Computed values

Calculations on IrRuNiTa (Pmmm) with r2SCAN meta-GGA yield an unscreened Drude plasma energy of 5.24 eV, a minimum principal-axis bare plasma energy ħω_p,min of 4.41 eV, a lowest plasmon energy ħω_pl of 14.66 eV, a solar absorptance of an opaque sample of 39 %, a light transmittance τ_v of a 10 nm layer of 10 % and a hyperbolic bandwidth of 0.00 eV. Calculations on Rh9Ni2Fe (P4/mmm) with r2SCAN meta-GGA yield a Fe 3d orbital occupancy per atom of 6.4, a normalized first moment of the occupied Fe 3d projected density of states about E_F of -3.46 eV, a Ni 3d orbital occupancy per atom of 8.7, a normalized first moment of the occupied Ni 3d projected density of states about E_F of -2.18 eV, a Rh 4d orbital occupancy per atom of 8.2 and a normalized first moment of the occupied Rh 4d projected density of states about E_F of -2.94 eV.